Calculated properties

PBE+U run on vanadium lead oxide V6PbO15 in Cm (remark: another spin order may be lower) finished: magnetic moment = 2.00 μB/formula unit